[r2SCAN+rVV10 shifted to the HSE06 gap] AcCa2Se4Tl (P2/m): refractive index n (λ → ∞) = 2.48, optical dielectric constant = 6.17, n(589 nm) = 2.67, optical anisotropy Δn in the long-wavelength limit = 0.052, birefringence at 589 nm = 0.070, energy at which direct absorption first reaches 1 per micrometre = 2.95 eV
[r2SCAN shifted to the HSE06 gap] Ba2YBiO6 (C2/m): refractive index n (λ → ∞) = 2.01, optical dielectric constant = 4.06, n(589 nm) = 2.06, optical anisotropy Δn in the long-wavelength limit = 0.013, birefringence at 589 nm = 0.014, Abbe's number = 27
[r2SCAN shifted to the HSE06 gap] CrV4S8 (P63/mmc): refractive index n (λ → ∞) = 4.27, optical dielectric constant = 18.3, n(589 nm) = 3.56, optical anisotropy Δn in the long-wavelength limit = 0.773, birefringence at 589 nm = 0.763, energy at which direct absorption first reaches 1 per micrometre = 0.97 eV
[r2SCAN shifted to the HSE06 gap] B2BaO13S3 (Pnma): refractive index n (λ → ∞) = 1.60, optical dielectric constant = 2.55, n(589 nm) = 1.61, optical anisotropy Δn in the long-wavelength limit = 0.006, birefringence at 589 nm = 0.006, Abbe's number = 88
[r2SCAN+U shifted to the HSE06 gap] Tl2CdUBr8 (P2/m): refractive index n (λ → ∞) = 1.92, optical dielectric constant = 3.68, n(589 nm) = 1.98, optical anisotropy Δn in the long-wavelength limit = 0.113, birefringence at 589 nm = 0.136, Abbe's number = 17
[r2SCAN shifted to the HSE06 gap with spin–orbit coupling] KNa2TlI4 (P2/m): refractive index n (λ → ∞) = 1.98, optical dielectric constant = 3.93, n(589 nm) = 2.07, optical anisotropy Δn in the long-wavelength limit = 0.039, birefringence at 589 nm = 0.050, Abbe's number = 14
[r2SCAN+rVV10 shifted to the HSE06 gap] C7H7BrSe (Pna2_1): refractive index n (λ → ∞) = 1.87, optical dielectric constant = 3.50, n(589 nm) = 1.93, optical anisotropy Δn in the long-wavelength limit = 0.392, birefringence at 589 nm = 0.452, Abbe's number = 19
[r2SCAN+rVV10 shifted to the HSE06 gap] In2Na2S3Te (C2): refractive index n (λ → ∞) = 2.22, optical dielectric constant = 4.93, n(589 nm) = 2.36, optical anisotropy Δn in the long-wavelength limit = 0.108, birefringence at 589 nm = 0.122, energy at which direct absorption first reaches 1 per micrometre = 2.82 eV